Calculated properties

formula & space group & case & lab value & theory & remark & result \\
\hline
Y2RuCoSi2 & P-4m2 & neutral Ru vacancy, 24-atom cell & - & DFT (PBEsol) & - & N(E) within ~0.4 eV of EF 0.663 states/eV per atom \\
β-Al0.75In0.5Ga0.75O3/β-Al0.5In0.25Ga1.25O3 on β-Ga2O3(001) & - & - & - & a dielectric-dependent hybrid with spin–orbit coupling & this method failed a lab check: barrier for holes & VBO (β-Al0.75In0.5Ga0.75O3 relative to β-Al0.5In0.25Ga1.25O3) 0.052 eV \\
monoclinic Cu3Mn(PO4)4 & Pm & - & - & r2SCAN+U & - & mean atoms-in-molecules (AIM) charge on Cu 1.40 e; mean atoms-in-molecules (AIM) charge on Mn 1.97 e; mean atoms-in-molecules (AIM) charge on P 3.87 e; mean atoms-in-molecules (AIM) charge on O -1.35 e \\
tetragonal BaFeB & P4/nmm & - & - & r2SCAN+rVV10 & - & logarithmic volume derivative of the magnetic moment -0.34; incompressibility K 37.1 GPa \\
rhombohedral Mg2Co3Si & R-3m & - & - & r2SCAN meta-GGA & - & D(EF) 0.56 per eV per atom \\
CrWO4 & C2/m & - & - & HSE06 hybrid DFT & - & theoretical minimum direct band gap 2.01 eV; crystallographic density Dx 7.99 g/cc; formation energy ΔEcp relative to the most competing phases -26 meV per atom \\
rhombohedral BiMg2Sb3I4 & R3m & - & - & HSE06+D3 & - & theoretical bandgap 1.4 eV \\
triclinic Sr2NpO5(OH) & P1 & - & - & r2SCAN meta-GGA & - & energy above the convex hull 76 meV per atom; energy of cohesion 5.45 eV atom⁻¹; crystallographic density Dx 5.75 g/cc; formation energy with SOC -2.753 eV atom⁻¹ \\
rhombohedral Ga2TaNb2S6 & R32 & - & - & r2SCAN+rVV10 & - & gallium electric field gradient (Vzz) -3.19 ×10²¹ V/m²; ηQ(Ga) 0.00; modulus of the gallium nuclear quadrupole coupling e²Qq/h 13.2 MHz; highest-frequency Ga NQR line 6.60 MHz; tantalum electric field gradient (Vzz) -11.7 ×10²¹ V/m²; ηQ(Ta) 0.00 \\
orthorhombic Zr3S & Cmcm & - & - & r2SCAN+rVV10 & - & formation energy per atom -0.9 eV atom⁻¹ \\
orthorhombic MoCr2C2 & Cmcm & - & - & r2SCAN meta-GGA & - & magnetization M 0.0 μ_B/atom \\
cubic ordered Ga0.25Al0.75P & P-43m & - & - & r2SCAN with HSE06 band edges & - & p-type doping limit above the VBM -0.13 eV; n-type doping limit below the CBM -0.66 eV \\
BAs(001)–Nb3Au2 interface & - & - & - & r2SCAN meta-GGA & - & interface energy E_int 0.80 J/m^2 \\
trigonal Ca2MgO3 & P-3m1 & V_O, Wyckoff position 2d (1/3, 2/3, 0.85) & - & r2SCAN with HSE06 band edges & further charges may be stable & number of unpaired electrons (q = +2) 0.00; number of unpaired electrons (q = +1) 1; number of unpaired electrons (q = 0) 0.00 \\
cubic Kr & Fm-3m & - & Kr (solid, Fm-3m): band gap 11.6 eV (single crystal) & TM & - & theoretical bandgap 7.3 eV \\
orthorhombic ScZnAlSn & Pmmm & - & - & r2SCAN meta-GGA & - & D(EF) 0.39 per eV per atom \\
hexagonal CoNi7 & P-6m2 & neutral V_Ni (site 2 of 3), periodic cell with 24 atoms & - & HSE06 hybrid DFT & doubtful: the run may have ended in a false, metastable or unconverged electronic or spin state & N(E) within ~0.4 eV of EF 0.285 states/eV per atom; DOS spin polarization near EF -31.63 %; M_tot per cell 22.86 μ_B; highest spin moment of any atom 2.256 μ_B \\
F-43m InSb(110) on P-4m2 CdZnTe2(100) [zincblende (110)] & - & - & - & r2SCAN+rVV10 with dielectric-dependent hybrid r2SCAN band edges & not checked against measurements & VBO (InSb relative to CdZnTe2) 0.91 eV; CBO (InSb relative to CdZnTe2) -0.84 eV \\
Sr3Ga3Ge2TaO14 & P321 & - & - & HSE06 hybrid DFT & - & theoretical bandgap 5.4 eV \\
amorphous Ge11As16Te73 & - & - & - & r2SCAN+rVV10 & a learned potential made the glass; this method failed its lab check; its conductivities tend to be low & kAF (T = 100 K) 0.124 W/mK; kAF (T = 150 K) 0.128 W/mK; kAF (T = 200 K) 0.129 W/mK; kAF (T = 250 K) 0.130 W/mK; kAF (T = 400 K) 0.131 W/mK; kAF (T = 500 K) 0.131 W/mK \\
Tl2PdClBr3 & Amm2 & neutral Tl vacancy, 28-atom cell, from the pure elements & - & SevenNet-l3i5 (machine-learned potential) & - & defect formation energy 1.7 eV \\
orthorhombic CaLaCu4 & Imm2 & in the unit cell of CaLaAu4 & - & DFT (PBEsol) & - & N(E) within ~0.2 eV of EF 0.593 states/eV per atom \\
monoclinic InAl5As5Sb & Cm & - & - & r2SCAN meta-GGA & - & ⟨d⟩ from the As site to its 4 NNs 2.508 Å \\
tetragonal NdFe2Ge2 & I4/mmm & - & - & r2SCAN+DMFT at 600 K with a fixed double counting & 4f levels left out; 4f moments left out & relative DMFT spectral weight of the magnetic ions at the poorer gap edge (taken as 0 for no gap or a gap set by a wide band) 0.00 %; DMFT lasting moment m averaged over the Fe sites 1.46 μ_B \\
orthorhombic GaO & Immm & temperature: 300 K & - & r2SCAN meta-GGA & - & κL ∥ a (within one 100 nm grain) 8.2 W/mK; lattice thermal conductivity κL of an individual 100 nm crystallite along the b axis 8.2 W/mK; grain-interior phonon thermal conductivity parallel to c at 100 nm grain size 6.3 W/mK \\
monoclinic ordered VW2.5Mo2.5 & C2/m & - & - & r2SCAN meta-GGA & - & average QTAIM atomic volume of V 10.4 Å3; average QTAIM atomic volume of W 17.2 Å3; average QTAIM atomic volume of Mo 15.4 Å3 \\
tetragonal ordered RhGa0.5Al0.5 & P4/mmm & - & - & r2SCAN meta-GGA & - & plasma energy 4.98 eV; rms electron group velocity at EF 7.03 ×10⁵ m/s; product of resistivity and mean free path 16.5 ×10⁻¹⁶ Ω m²; smallest intraband plasma frequency 4.66 eV; largest intraband plasma frequency 5.14 eV; ρλ product along the best axis 15.7 ×10⁻¹⁶ Ω m² \\
double perovskite Ca2AlTaO6 & - & temperature: 600 K & - & r2SCAN meta-GGA & - & frequency at which the normalised accumulated lattice thermal conductivity for 100 nm crystallites reaches 50% 92 cm⁻¹; frequency at which the normalised accumulated lattice thermal conductivity for 100 nm crystallites reaches 90% 412 cm⁻¹ \\
orthorhombic RuCu3Al4 & Cmmm & - & - & DFT (PBEsol) & without LO-TO splitting & ω_max(Γ) 387 cm⁻¹ \\
tetragonal ZrTi2Pd9 & P4/mmm & - & - & r2SCAN meta-GGA & - & formation energy per atom -0.7 eV atom⁻¹ \\
orthorhombic Co3Pt & Imm2 & - & - & r2SCAN meta-GGA & metallic, and in good metals electrons carry most of the heat & B/G ratio 2.27; P-wave velocity VP 5.33 km/s; shear sound velocity 2.81 km/s; mean acoustic wave velocity 3.14 km/s; TD 408 K; minimum phonon thermal conductivity 1.2 W/mK \\
orthorhombic Lu5Y3O12 & I212121 & - & - & r2SCAN meta-GGA & - & most intense Raman peak 389 cm⁻¹; area fraction of the most intense Raman line in per cent 22; absolute Raman scattering efficiency of the strongest line 37 ×10⁻⁹ per cm per sr; Raman scattering efficiency dS/dΩ summed over all modes 170 ×10⁻⁹ per cm per sr; average electronic dielectric constant 3.82 \\